First-principles data

r2SCAN+rVV10 gives Fm-3m Ir(111) on I-42d CuBSe2(103) (remark: this method failed a lab check: work of separation) a work of separation of 1.88 J/m².
r2SCAN+rVV10 gives a F-43m InAs (110)/P-43m Cu₃TaS₄ (110) junction a work of separation of 0.72 J/m², a shortest distance across of 2.29 Å and an interface dipole of -0.83 eV.
r2SCAN+rVV10 gives a P4₂/mnm V₈N (110)/I4/m Ti₅Te₄ (110) junction a work of separation of 2.14 J/m², a shortest distance across of 2.56 Å and a contact potential of 0.01 eV.
r2SCAN+rVV10 predicts that a F-43m InP (110)/P-4m2 InGaP₂ (100) [zincblende (110)] junction, fit 3 has a work of separation of 1.03 J/m², a shortest distance across of 2.21 Å and an interface dipole of -0.30 eV.